Computed values

Formula  Space group  Theory  d ln ρe-ph/dT at T = 300 K (r2SCAN, SOC-corrected where applicable) [% per K]
KAgSn3  I4mm  Ziman's formula (on r²SCAN's electron-phonon coupling, with PBEsol's spin-orbit correction)  0.342